| Formula | Symmetry | System | Theory | Result | experiment |
|---|---|---|---|---|---|
| trigonal TiNbC | P3m1, #156 | - | DFT (r2SCAN) | lowest ω_opt(Γ) (< 0 if imaginary) 170.0 cm^-1 | - |
| SnHgS2 | P-4m2 | - | PET-OMAD-S (machine-learned potential) | lowest ω_opt(Γ) (< 0 if imaginary) -31.08 cm^-1 | - |
| rhombohedral BAlP2 | R3m, #160 | - | DFT-PBEsol | lowest ω_opt(Γ) (< 0 if imaginary) 128.4 cm^-1; average κ_L at 300 K 61.24 W/mK; κ_L (⊥ c, 300 K) 62.60 W/mK; c-axis κ_lat at 300 K 58.52 W/mK; orientation-averaged phonon thermal conductivity at 300 K for isotopically pure material 62.09 W/mK | - |
| tetragonal BaAg2Se2 | I4/mmm, #139 | +1% biaxial strain in the (001) plane | DFT-PBE | lowest ω_opt(Γ) (< 0 if imaginary) 44.91 cm^-1 | - |
| rhombohedral B6P | R-3m, #166 | +2.4% biaxial strain in the (0001) plane | DFT-PBEsol | lowest ω_opt(Γ) (< 0 if imaginary) 320.6 cm^-1; average κ_L at 300 K 155.8 W/mK; κ_L (⊥ c, 300 K) 159.3 W/mK; c-axis κ_lat at 300 K 148.8 W/mK; orientation-averaged phonon thermal conductivity at 300 K for isotopically pure material 172.2 W/mK | unstrained B6P (rhombohedral, R-3m): thermal conductivity 38 W/(m K); unstrained B6P (boron carbide type, R-3m): thermal conductivity 38 W/(m K) (polycrystal, 300 K) |
| tetragonal Al4AsP3 | P-4m2, #115 | - | DFT-PBEsol | lowest ω_opt(Γ) (< 0 if imaginary) 92.48 cm^-1; ⟨ε_∞⟩ 8.616; average κ_L at 300 K 42.30 W/mK; κ_L (⊥ c, 300 K) 47.59 W/mK; c-axis κ_lat at 300 K 31.71 W/mK; orientation-averaged phonon thermal conductivity at 300 K for isotopically pure material 42.30 W/mK | - |
| tetragonal SiRuGe | P4/nmm, #129 | - | PET-MAD-S 1.6 (machine-learned potential) | lowest ω_opt(Γ) (< 0 if imaginary) 102.6 cm^-1 | - |
| Sr2ZnWO6 | Fm-3m | at 2 GPa | DFT-PBE | lowest ω_opt(Γ) (< 0 if imaginary) -143.2 cm^-1 | - |
| rhombohedral TaBGe2 | R3m, #160 | - | PET-OMat-S (machine-learned potential) | lowest ω_opt(Γ) (< 0 if imaginary) 91.69 cm^-1 | - |
| trigonal Zr2TaC2N | P-3m1, #164 | - | DFT-PBEsol | lowest ω_opt(Γ) (< 0 if imaginary) 134.6 cm^-1; phonon-limited in-plane resistivity ρ_ab at 300 K 16.19 uOhm cm; phonon-limited resistivity along the c axis at 300 K 22.04 uOhm cm; electron mean free path at 300 K 6.611 nm | - |